compound & symmetry & method & result \\
\hline
PtNbS$_{2}$Se$_{2}$ & No. 164 & r2SCAN+D3(BJ) & cell volume (6 atoms) 125.0 Å³ \\
Cu$_{2}$Pt & No. 12 & r2SCAN & unit-cell volume (Z = 4) 154.3 Å³; volume per atom 12.86 Å³ \\